First-principles data

1. Gd<sub>2</sub>MnFe<sub>2</sub> in Immm, under 5 GPa: PBEsol+DMFT electronic heat capacity coefficient γ 21.080 mJ/(mol K²)
2. Sc<sub>6</sub>CrGa<sub>2</sub> in P-62m: r2SCAN energy above hull 53 meV/atom, cohesive energy 4.01 eV/atom, states at Fermi level 0.62 per eV per atom, unenhanced Sommerfeld coefficient 13.14 mJ/(mol K²), density 4.00 g/cm³
3. Y<sub>3</sub>Zr<sub>3</sub>NbN<sub>8</sub> in R-3m: r2SCAN energy above hull 54 meV/atom, cohesive energy 6.73 eV/atom, states at Fermi level 0.17 per eV per atom, unenhanced Sommerfeld coefficient 6.0 mJ/(mol K²), density 6.10 g/cm³
4. MgGa3 in Pm-3m: r2SCAN energy above hull 78 meV/atom, cohesive energy 2.60 eV/atom, states at Fermi level 0.30 per eV per atom, unenhanced Sommerfeld coefficient 2.84 mJ/(mol K²), density 5.45 g/cm³
5. ordered NbW<sub>0.5</sub>Mo<sub>0.5</sub> in P4/mmm: PBEsol+DMFT electronic heat capacity coefficient γ 2.752 mJ/(mol K²)
6. HfMoAl in Imma: r2SCAN energy above hull 13 meV/atom, cohesive energy 5.54 eV/atom, states at Fermi level 0.71 per eV per atom, unenhanced Sommerfeld coefficient 5.04 mJ/(mol K²), density 9.53 g/cm³, formation energy with spin-orbit coupling -0.353 eV/atom
7. YScPdPt in Amm2: r2SCAN energy above hull 47 meV/atom, cohesive energy 5.58 eV/atom, states at Fermi level 0.63 per eV per atom, unenhanced Sommerfeld coefficient 5.92 mJ/(mol K²), density 8.85 g/cm³, formation energy with spin-orbit coupling -1.078 eV/atom
8. MoSn<sub>4</sub>S<sub>10</sub> in P-3m1: PBEsol+DMFT electronic heat capacity coefficient γ 11.38 mJ/(mol K²)
9. Ni<sub>8</sub>Ge in I4/mmm: r2SCAN isochoric heat capacity (50 K) 34.2 J/(mol K), isochoric heat capacity (100 K) 117.9 J/(mol K), isochoric heat capacity (200 K) 187.2 J/(mol K), isochoric heat capacity (298 K) 206.1 J/(mol K), isochoric heat capacity (600 K) 219.6 J/(mol K), isochoric heat capacity (1000 K) 223.2 J/(mol K)
10. pyrophyllite dehydroxylate (Al<sub>2</sub>Si<sub>4</sub>O<sub>11</sub>): r²SCAN+rVV10 isochoric heat capacity (50 K) 26 J/(mol K), isochoric heat capacity (100 K) 82 J/(mol K), isochoric heat capacity (200 K) 184 J/(mol K), isochoric heat capacity (298 K) 253 J/(mol K), isochoric heat capacity (600 K) 357 J/(mol K), isochoric heat capacity (1000 K) 396 J/(mol K)
11. Pt<sub>2</sub>In<sub>3</sub> in P-3m1: r2SCAN vibrational entropy (50 K) 36.0 J/(mol K), vibrational entropy (100 K) 93.0 J/(mol K), vibrational entropy (200 K) 169.5 J/(mol K), vibrational entropy (298 K) 217.5 J/(mol K), vibrational entropy (600 K) 303.5 J/(mol K), vibrational entropy (1000 K) 367.0 J/(mol K)
12. Fe2NiZnC in P4/mmm: PBEsol+DMFT electronic heat capacity coefficient γ 60.70 mJ/(mol K²)
13. Y<sub>2</sub>NiZnC in P4/mmm: r2SCAN energy above hull 76 meV/atom, cohesive energy 4.77 eV/atom, states at Fermi level 0.75 per eV per atom, unenhanced Sommerfeld coefficient 8.85 mJ/(mol K²), density 5.76 g/cm³
14. Sc<sub>2</sub>TaRh<sub>3</sub> in Cmmm: r2SCAN energy above hull 73 meV/atom, cohesive energy 6.21 eV/atom, states at Fermi level 0.74 per eV per atom, unenhanced Sommerfeld coefficient 10.38 mJ/(mol K²), density 9.74 g/cm³, formation energy with spin-orbit coupling -0.820 eV/atom
15. MnNiAs in F-43m: r2SCAN energy above hull 0.0 meV/atom, cohesive energy 4.00 eV/atom, states at Fermi level 0.29 per eV per atom, unenhanced Sommerfeld coefficient 2.04 mJ/(mol K²), density 7.10 g/cm³
16. Ag<sub>2</sub>ScInS<sub>4</sub> in I-4: r2SCAN isochoric heat capacity (50 K) 72.0 J/(mol K), isochoric heat capacity (100 K) 120.0 J/(mol K), isochoric heat capacity (200 K) 168.0 J/(mol K), isochoric heat capacity (298 K) 183.2 J/(mol K), isochoric heat capacity (600 K) 195.2 J/(mol K), isochoric heat capacity (1000 K) 197.6 J/(mol K)